DFT results

| compound | method | remark | result |
|---|---|---|---|
| Fdd2 Y3Ge5(011) on P-421m BaTe3(001) | r2SCAN+rVV10 with HSE06 band edges | this method failed a lab check: a barrier's change between two metals on one substrate | Schottky barrier to the conduction band 0.504 eV; Schottky barrier to the valence band 0.879 eV |
| Pt(100) on top of AgTaF6(001), coincidence cell 3 | r2SCAN+rVV10 with HSE06 band edges | this method failed a lab check: a barrier's change between two metals on one substrate | Schottky barrier to the conduction band 3.20 eV; Schottky barrier to the valence band 2.00 eV |
| TmAu(110) on top of LaLuO3(001) | r2SCAN+rVV10 with HSE06 band edges | this method failed a lab check: a barrier's change between two metals on one substrate; 4f levels left out | Schottky barrier to the conduction band 2.41 eV; Schottky barrier to the valence band 4.15 eV |
| SrNb4O6(001) on top of HoNiSb(100) | r2SCAN+rVV10 with HSE06 band edges | this method failed a lab check: a barrier's change between two metals on one substrate; 4f levels left out | Schottky barrier to the conduction band 0.15 eV; Schottky barrier to the valence band 0.27 eV |
| Pm-3n V3Sn(100) on R-3c Ga2O3(10-11) | r2SCAN+rVV10 with HSE06 band edges | this method failed a lab check: a barrier's change between two metals on one substrate | Schottky barrier to the conduction band 0.24 eV; Schottky barrier to the valence band 4.40 eV |
| hexagonal Co(0001) on top of CaCN2(01-12) | r2SCAN+rVV10 with HSE06 band edges | this method failed a lab check: a barrier's change between two metals on one substrate | Schottky barrier to the conduction band 2.33 eV; Schottky barrier to the valence band 2.52 eV |
| NdZn(100) on top of Zn2V2O7(110) | r2SCAN+rVV10 with HSE06 band edges | this method failed a lab check: a barrier's change between two metals on one substrate; 4f levels left out | Schottky barrier to the conduction band 0.210 eV; Schottky barrier to the valence band 3.24 eV |
| V3Si(111) on top of hexagonal MoS2(0001) | r2SCAN+rVV10 with HSE06 band edges | this method failed a lab check: a barrier's change between two metals on one substrate | Schottky barrier to the conduction band 0.797 eV; Schottky barrier to the valence band 0.650 eV |
| 1L-HfS2 on a TaS2 electrode | r2SCAN+rVV10 with HSE06 band edges | this method failed a lab check: a barrier's change between two contacts, against spectra | Schottky barrier to the conduction band 1.18 eV; Schottky barrier to the valence band 0.875 eV |
| amorphous Zr0.6Mg0.4O1.37N0.15 on InGaAs2 | r2SCAN with hybrid band edges | a learned potential made the glass; this method failed its lab check | conduction-band edge of Zr0.6Mg0.4O1.37N0.15 above that of InGaAs2 2.414 eV; valence-band edge of InGaAs2 above that of Zr0.6Mg0.4O1.37N0.15 2.20 eV |
| Hf(0001) on top of CeO2(111) | r2SCAN+rVV10 with HSE06 band edges | this method failed a lab check: a barrier's change between two metals on one substrate | Schottky barrier to the conduction band 0.683 eV; Schottky barrier to the valence band 2.79 eV |
| Si2N2O(010) (sinoite type) covered by Au(001) | r2SCAN+rVV10 with HSE06 band edges | - | Schottky barrier to the conduction band 4.44 eV |